Simulation summary

Formula  Symmetry  Functional  Conventional cell volume [Å³]  Number of atoms in the cell
AgZnPO<sub>4</sub>  I-4, tetragonal  SevenNet-l3i5 (machine-learned potential)  208.0  14